Computed values

SOGGA11 gives PtPd5GeSi2 (Amm2) a unit-cell volume of 271.8 Å³, a number of atoms in the cell of 18 and a volume per atom of 15.10 Å³.
r2SCAN meta-GGA gives Ru2Al2Si (I4/mmm) a unit-cell volume of 131.0 Å³ and a number of formula units Z of 2.
r2SCAN meta-GGA gives Zr2TiPd5 (I4/mmm) a unit-cell volume (Z = 4) of 539.0 Å³.
DFT-LDA predicts that GeSi3 (P2/m) has a unit-cell volume of 160.4 Å³ and a number of formula units Z of 2.
r2SCAN meta-GGA gives Hf3FeZn2 (Cmmm) a unit-cell volume of 412.1 Å³ and a number of formula units Z of 4.
r2SCAN meta-GGA predicts that Ga3Al3P2Bi4 (P3m1) has a unit-cell volume of 334.7 Å³, a number of formula units Z of 1 and a volume per atom of 27.89 Å³.
GFN1-xTB (tight binding) predicts that B4N3As (Pmm2) (remark: doubtful: it relaxed to a cell whose proportions differ from the given one's by over 8%) has a unit-cell volume (8 atoms) of 82.35 Å³.
SevenNet-0 (machine-learned potential) predicts that SnS2 (I-42d) has a unit-cell volume (12 atoms) of 367.9 Å³ and a volume per atom of 30.66 Å³.